Computed values

When cubic Fe$_{4}$P$_{12}$Pr (space group Im-3, #204) is calculated with MS2 (remark: 4f moments left out), the spin magnetic moment μ$_{S}$ on the iron atom is 0.00 Bohr magnetons.